Calculated properties

When Y2AgAuS4 in No. 187 is calculated with DFT (r2SCAN), the NLO coefficient d_powder is 0.28 pm/V, the largest second-harmonic generation d coefficient for all-parallel polarisations is 0.41 pm/V and the nonlinear optical Miller delta δ_M is 0.003 pm/V.
When IrCuPt4 in No. 97 (with the lattice vectors of IrCuAl4) is calculated with hybrid DFT (HSE06), the electronic density of states near the Fermi level (within about 0.2 eV) is 0.666 states/eV per atom.